Zr2Co2Al (P4/mbm)
functional: DFT (r2SCAN)
reflectivity for light of wavelength 450 nm: 56 %
reflectivity for light of wavelength 550 nm: 56 %
reflectivity for light of wavelength 633 nm: 57 %
reflectivity for light of wavelength 650 nm: 57 %

WMo2Co2 (I4mm, #107)
functional: DFT (PBEsol)
magnetization M: 0.29 μB per atom

Ba3MgN (Pm-3m, #221)
functional: hybrid DFT (HSE06)
density of electronic states g(E) within roughly 0.2 eV on either side of the Fermi level: 0.745 states/eV per atom
G_VRH: 18.09 GPa
Young's modulus E in the Hill approximation: 44.61 GPa
single-crystal elastic constant C11: 50.86 GPa
single-crystal elastic constant C12: 16.31 GPa
single-crystal elastic constant C44: 18.66 GPa

Ba8Sb4H2O(101) surface (I4/mmm, #139), top layer a half-occupied layer of BaO, then Ba, from the bulk band edges
functional: hybrid DFT (HSE06)
surface electron affinity χ: 1.43 eV

SrBi2O4 (I41)
functional: DFT (r2SCAN)
remark: signs depend on the cell's orientation
piezoelectric strain coefficient d14: 42.1 pC/N
piezoelectric strain coefficient d15: 3.6 pC/N
piezoelectric strain coefficient d31: 3.7 pC/N
piezoelectric strain coefficient d33: -11.7 pC/N

Sr2IrPdN (P4/mmm, #123)
functional: hybrid DFT (HSE06)
calculated band-gap energy: 0.00 eV

cesium hafnium iodide (Fm-3m, #225)
functional: DFT (PBEsol)
formation enthalpy: -1.46 eV atom⁻¹

CaYCuTeSe2 (Cmcm, #63), selenium-site nitrogen, in the growth limit that most favours this defect
functional: r2SCAN+rVV10 with HSE06 band edges
formation energy in the 0 charge state with the Fermi level at the valence band maximum: 2.90 eV
formation energy in the -1 charge state with the Fermi level at the valence band maximum: 2.93 eV

Zr2Ir2In (P4/mbm)
functional: DFT (r2SCAN)
N(E_F): 0.51 per eV per atom

Ag2CrF7 (C2/c, #15)
functional: hybrid DFT (HSE06)
calculated direct band gap: 0.66 eV

Pt (111) [Fm-3m] on an In2Si2O7 (010) [C2/m] substrate, fit 3
functional: r2SCAN+rVV10
remark: this method failed a lab check: work of separation
work of separation: 1.64 J/m^2

MoTe2 (0001) [P63/mmc]/YNiBi (110) [F-43m] heterojunction
functional: r2SCAN+rVV10 with HSE06 band edges
valence band step from the substrate to the film: -0.753 eV
conduction band step from the substrate to the film: 0.237 eV